DFT results

r2SCAN+rVV10 run on CsCoS₂ [C2/m, #12] finished: electron mass (along b) = 2.0 m_e, electron mass (at 4° from c) = 3.0 m_e, electron mass (at 4° from the normal to the bc plane) = 11 m_e
r2SCAN+rVV10 run on NaLi₃Pa₂Te₆ [C2/m, #12] finished: electron mass (along c) = 1.4 m_e, electron mass (along b) = 11 m_e, electron mass (normal to the bc plane) = 27 m_e
r2SCAN meta-GGA run on NaAlMo2O8 [P-3m1] finished: electron mass (in the ab plane) = 3.6 m_e, electron mass (along c) = 6.7 m_e
r2SCAN+U+rVV10 run on TlCaMnBr₅ [C2/c, #15] finished: electron mass (at 9° from [101]) = 0.91 m_e, electron mass (at 14° from [10−1]) = 1.5 m_e, electron mass (along b) = 4.1 m_e